Crystal  Symmetry  Case  Functional  Result
monoclinic Ag<sub>3</sub>InCl<sub>2</sub>F<sub>6</sub>  C2/m  -  hybrid DFT (HSE06)  calculated band gap 0.63 eV
orthorhombic BiMnInO<sub>5</sub>(100) surface  Pbam  -  r2SCAN+U  surface energy 0.97 J/m2
tetragonal Y<sub>2</sub>MgHf  P4/mmm  -  DFT (r2SCAN)  sizes of spin moments (with spin-orbit coupling, Hf) 0.31 μB
monoclinic Co<sub>3</sub>Mn(PO<sub>4</sub>)<sub>4</sub>  Pm  -  r2SCAN+U  electron effective mass 4.90 m_e
monoclinic Li<sub>2</sub>PbHgF<sub>8</sub>  C2/m  -  DFT (r2SCAN)  electrons per atom (filled shells, Pb 6s) 0.8; band centre from the valence band top (filled shells, Pb 6s) -7.22 eV; electrons per atom (filled shells, Pb 6p) 0.7; band centre from the valence band top (filled shells, Pb 6p) -4.01 eV; electrons per atom (filled shells, Hg 5d) 9.9; band centre from the valence band top (filled shells, Hg 5d) -3.81 eV
triclinic C<sub>14</sub>H<sub>10</sub>CdN<sub>6</sub>S<sub>2</sub>  P-1  holes  r2SCAN+SOC  Seebeck coefficient at 900 K (doping 1e+18 per cm³) 757 μV/K; Seebeck coefficient at 900 K (doping 1e+19 per cm³) 559 μV/K; Seebeck coefficient at 900 K (doping 1e+20 per cm³) 362 μV/K; Seebeck coefficient at 900 K (doping 1e+21 per cm³) 175 μV/K
tetragonal Ag<sub>2</sub>Cu<sub>2</sub>TiS<sub>4</sub>  I-42m  T/K = 300  DFT (r2SCAN)  frequency below which heat is carried (50%) 24 cm-1; frequency below which heat is carried (90%) 83 cm-1
triclinic C<sub>16</sub>H<sub>20</sub>Cl<sub>2</sub>FeMnN<sub>6</sub>O<sub>2</sub>  P-1  -  r2SCAN+rVV10  other spins edge below the valence band top 0.30 eV; other spins edge above the conduction band bottom 0.00 eV
hexagonal SrPt<sub>3</sub>Sn<sub>2</sub>  P6/mmm  -  DFT (r2SCAN)  nearest neighbours (Pt–Sn) 2.71 Å; nearest neighbours (Sr–Sn) 3.42 Å
orthorhombic Ba<sub>2</sub>MgSb<sub>2</sub>  Cmc2<sub>1</sub>  -  r2SCAN+rVV10  mean Bader charge (Ba) 1.29 e; mean Bader charge (Mg) 1.48 e; mean Bader charge (Sb) -2.03 e
orthorhombic AgPdO<sub>2</sub>  Pmmm  -  DFT (PBEsol)  density of states within about 0.2 eV of the Fermi level 0.425 states/eV per atom; mean Fermi velocity 3.322 10⁵ m/s; shear modulus (Hill average) 21.66 GPa; Young's modulus (Hill average) 61.79 GPa; Poisson's ratio (Hill average) 0.426; longitudinal speed of sound in a polycrystal 4.696 km/s
hexagonal Be<sub>7</sub>O<sub>4</sub>N<sub>2</sub>  P6<sub>3</sub>/mmc  -  r2SCAN+rVV10  shear modulus 173 GPa; Young's modulus 413 GPa